Computed values

* SrGa$_2$Se$_4$ (space group Cccm, no. 66): r²SCAN+rVV10 mean linear thermal expansion (100 K) 10.7 ppm/K, mean linear thermal expansion (200 K) 13.0 ppm/K, mean linear thermal expansion (300 K) 13.6 ppm/K, mean linear thermal expansion (400 K) 13.8 ppm/K, mean linear thermal expansion (500 K) 13.9 ppm/K, mean linear thermal expansion (700 K) 14.0 ppm/K
* BaAu$_2$S$_2$ (space group I4$_1$/amd, no. 141): r²SCAN+rVV10 mean linear thermal expansion (100 K) 6.7 ppm/K, mean linear thermal expansion (200 K) 8.7 ppm/K, mean linear thermal expansion (300 K) 9.2 ppm/K, mean linear thermal expansion (400 K) 9.4 ppm/K, mean linear thermal expansion (500 K) 9.5 ppm/K, mean linear thermal expansion (700 K) 9.6 ppm/K
* BaCu$_3$O$_4$ (space group Cmmm, no. 65): r2SCAN mean linear thermal expansion (100 K) 7.2 ppm/K, mean linear thermal expansion (200 K) 10.4 ppm/K, mean linear thermal expansion (300 K) 11.8 ppm/K, mean linear thermal expansion (400 K) 12.4 ppm/K, mean linear thermal expansion (500 K) 12.7 ppm/K